Computed values

r2SCAN+rVV10 predicts that CuGaBrCl3 (P1) (at 300 K) has a lattice thermal conductivity within one 100 nm grain (a) of 0.52 W/(m K), a lattice thermal conductivity within one 100 nm grain (b) of 0.52 W/(m K) and a lattice thermal conductivity within one 100 nm grain (c) of 0.78 W/(m K).
r2SCAN meta-GGA predicts that Eu7Cl2F12 (P-6) (absolute temperature 300 K) has a lattice thermal conductivity within one 100 nm grain (a) of 0.99 W/(m K), a lattice thermal conductivity within one 100 nm grain (b) of 0.99 W/(m K) and a lattice thermal conductivity within one 100 nm grain (c) of 1.2 W/(m K).